GaAl2N3 [P63mc]; PET-OMat-S (machine-learned potential); conventional cell volume (Z = 2) 132.0 Å³
K₂Pb₂TeSe₂ [I2₁2₁2₁]; r2SCAN+rVV10; cell volume 932.7 Å³; number of atoms in the cell 28; volume per atom 33.31 Å³
Ag₂MgGeTe₄ [Pc]; r2SCAN+rVV10; unit cell volume 502.1 Å³; number of formula units Z 2; volume per atom 31.38 Å³
zirconium titanium ruthenium nitride (ZrTiRu₂N₄) [Pmmm]; SevenNet-l3i5 (machine-learned potential); cell volume 84.87 Å³; number of formula units Z 1
UNi2Al3 [P6/mmm]; HISS (remark: not the ground state; doubtful); unit cell volume (Z = 1) 95.58 Å³
Ni2AuCu8 [C2/m]; MACE-MPA-0 (machine-learned potential); cell volume (22 atoms) 272.1 Å³; volume per atom 12.37 Å³
Ba₃AgCoFeO₈ [Cm]; r2SCAN+U; unit cell volume 436.2 Å³; number of formula units Z 2; volume per atom 15.58 Å³
hafnium zirconium vanadium nitride (HfZr₂VN₄) [P3m1]; HSE06; conventional cell volume 87.54 Å³; number of atoms in the cell 8
Pt2B [P63/mmc]; rMS-RPBEl; unit cell volume (Z = 2) 75.46 Å³
intermetallic Sc₂Fe₃Co [P6₃/mmc]; r2SCAN; unit cell volume (12 atoms) 174.5 Å³
intermetallic PtAg₃Au₃In₅ [P3m1]; HSE06; unit cell volume 262.4 Å³; number of atoms in the cell 12; volume per atom 21.87 Å³
titanium tantalum vanadium nitride (TiTa₃V₂N₆) [R32]; HSE06; conventional cell volume (hexagonal axes) 346.7 Å³; number of atoms in the cell 36